Q: What does PET-OMat-S+D3(BJ) (machine-learned potential) give for Li3 O4 P1 (No. 62)?
A: The unit cell volume is 309.0 Å³ and the number of formula units Z is 4.

Q: What does DFT-PBEsol give for Fe6 Mn5 Si1 (No. 71)?
A: The volume of the unit cell is 254.2 Å³ and the number of atoms in the cell is 24.

Task: estimate the DFT-HSE06 result for Cd2 In1 Li1 S4 (No. 121).
Answer: unit cell volume 387.0 Å³ and number of atoms in the cell 16

Task: estimate the BEEF-vdW result for Cd1 Mg3 Se4 (No. 166).
Answer: cell volume V (hexagonal axes) 526.6 Å³ and number of atoms in the cell 24

Task: estimate the DFT-PBEsol result for cubic BaF2 (Fm-3m).
Answer: volume of the conventional unit cell (Z = 4) 230.5 Å³

Q: What does PET-MAD-S 1.6 (machine-learned potential) give for ScZrRu3Ni3 (P-4m2)?
A: The cell volume V (8 atoms) is 111.5 Å³.

Task: estimate the r2SCAN+D3(BJ)-ATM result for Rb2PdO2 (Immm).
Answer: cell volume (Z = 2) 176.4 Å³

Q: What does r2SCAN+D3(BJ) give for C4H10N2O4 (P212121)?
A: The volume of the unit cell is 618.8 Å³ and the number of atoms in the cell is 80.

Q: What does r2SCANh give for Mg4CuAg3Sb4 (P-43m)?
A: The conventional cell volume (12 atoms) is 264.6 Å³.

Q: What does DFT-PBEsol give for Ir1 Pt1 Ra1 Se6 (No. 149)?
A: The unit cell volume (9 atoms) is 259.5 Å³.

Q: What does MACE-MPA-0 (machine-learned potential) give for Al3 As3 B2 Sb2 (No. 160)?
A: The unit cell volume (hexagonal axes) is 647.2 Å³, the number of atoms in the cell is 30 and the volume per atom is 21.57 Å³.

Task: estimate the DFT (LDA) result for H5 In1 K2 (No. 123).
Answer: cell volume V (8 atoms) 127.0 Å³ and volume per atom 15.88 Å³

Task: estimate the DFT-HSE06 result for Al3 Cu1 Rh2 (No. 164).
Answer: unit cell volume 79.14 Å³ and number of formula units Z 1

Task: estimate the SevenNet-0 (machine-learned potential) result for pyrite-type PdSb₂.
Answer: unit-cell volume 284.1 Å³ and number of atoms in the cell 12

Task: estimate the DFT-r2SCAN result for Li1 Mn1 O3 (No. 9).
Answer: unit cell volume 172.6 Å³ and number of formula units Z 4

Task: estimate the DFT-r2SCAN result for Al1 Ge1 La1 Pt1 (No. 63).
Answer: cell volume (Z = 4) 337.6 Å³